Computed values

CsCuMn2Cl8 (P-3, no. 147); r2SCAN+U+rVV10; E_hull 83 meV/atom; density 3.23 g/cc
AmBrCl2 (Pm, no. 6); r2SCAN+rVV10; E_hull 5 meV/atom; energy of cohesion 3.89 eV atom⁻¹; density 6.27 g/cc; formation energy with SOC -2.233 eV atom⁻¹